{"compound": "niobium vanadium indium carbide NbVInC", "space_group": "P-3m1", "method": "DFT-r2SCAN", "volume of the unit cell (Z = 2) [Å³]": 117.2, "volume per atom [Å³]": 14.65}
{"compound": "DyCu4In intermetallic", "space_group": "F-43m", "method": "DFT-PBEsol", "volume of the unit cell (Z = 4) [Å³]": 362.2, "volume per atom [Å³]": 15.09}
{"compound": "Cs16Ag7Bi8InBr48", "space_group": "R3", "method": "HSEsol", "volume of the unit cell (hexagonal axes) [Å³]": 8534, "number of formula units Z": 3}
{"compound": "europium rhenium boride EuRe4B4", "space_group": "P4_22_12", "method": "DFT-PBE", "volume of the unit cell (Z = 2) [Å³]": 235.4}